* TaW3Se8 [Imm2]: rev-vdW-DF2 conventional cell volume (24 atoms) 501.4 Å³, volume per atom 20.89 Å³
* PbSn4Te5 [I4/mmm]: r2SCAN+rVV10 unit cell volume 644.6 Å³, number of atoms in the cell 20